Simulation summary

double perovskite Ba2InTaO6, temperature: 600 K by r2SCAN => size of cubic forces relative to harmonic forces in per cent for classical thermal motion 21, 100 × τ_4ph⁻¹/τ_total⁻¹ for heat-carrying modes 22, tunnelling contribution as a percentage of thermal conductivity 16
MgS (R3m), at 600 K by r2SCAN => size of cubic forces relative to harmonic forces in per cent for classical thermal motion 29, 100 × τ_4ph⁻¹/τ_total⁻¹ for heat-carrying modes 23, tunnelling contribution as a percentage of thermal conductivity 4
Mg3Fe2O7 (Cmc21), at 600 K by r2SCAN+U => size of cubic forces relative to harmonic forces in per cent for classical thermal motion 22, 100 × τ_4ph⁻¹/τ_total⁻¹ for heat-carrying modes 24, tunnelling contribution as a percentage of thermal conductivity 48
CaYAgSe3 (P21/m), temperature: 300 K by r2SCAN => size of cubic forces relative to harmonic forces in per cent for classical thermal motion 21, 100 × τ_4ph⁻¹/τ_total⁻¹ for heat-carrying modes 13, tunnelling contribution as a percentage of thermal conductivity 18
CdBe4Te5 (I-4m2), at 300 K by r2SCAN+rVV10 => size of cubic forces relative to harmonic forces in per cent for classical thermal motion 18, 100 × τ_4ph⁻¹/τ_total⁻¹ for heat-carrying modes 10, tunnelling contribution as a percentage of thermal conductivity 1
Zn2GaCr3Se8 (R-3m), temperature: 300 K by r2SCAN => size of cubic forces relative to harmonic forces in per cent for classical thermal motion 17, 100 × τ_4ph⁻¹/τ_total⁻¹ for heat-carrying modes 6, tunnelling contribution as a percentage of thermal conductivity 3
Bi2MgTiO6 (R3), temperature: 300 K by r2SCAN => size of cubic forces relative to harmonic forces in per cent for classical thermal motion 15, 100 × τ_4ph⁻¹/τ_total⁻¹ for heat-carrying modes 21, tunnelling contribution as a percentage of thermal conductivity 24
RbMnAs (P4/nmm), at 300 K by r2SCAN+rVV10 => size of cubic forces relative to harmonic forces in per cent for classical thermal motion 22, 100 × τ_4ph⁻¹/τ_total⁻¹ for heat-carrying modes 8, tunnelling contribution as a percentage of thermal conductivity 1
NaSr2PuO6 (P21/c), temperature: 300 K by r2SCAN => size of cubic forces relative to harmonic forces in per cent for classical thermal motion 14, 100 × τ_4ph⁻¹/τ_total⁻¹ for heat-carrying modes 11, tunnelling contribution as a percentage of thermal conductivity 11
PtGeSe (Pca21), temperature: 300 K by r2SCAN => size of cubic forces relative to harmonic forces in per cent for classical thermal motion 13, 100 × τ_4ph⁻¹/τ_total⁻¹ for heat-carrying modes 2, tunnelling contribution as a percentage of thermal conductivity 0.00
ZrTeS2 (P21/m), temperature: 600 K by r2SCAN+rVV10 => size of cubic forces relative to harmonic forces in per cent for classical thermal motion 24, 100 × τ_4ph⁻¹/τ_total⁻¹ for heat-carrying modes 9, tunnelling contribution as a percentage of thermal conductivity 4
BaCu2F7 (C2/c), temperature: 300 K by r2SCAN => size of cubic forces relative to harmonic forces in per cent for classical thermal motion 22, 100 × τ_4ph⁻¹/τ_total⁻¹ for heat-carrying modes 8, tunnelling contribution as a percentage of thermal conductivity 24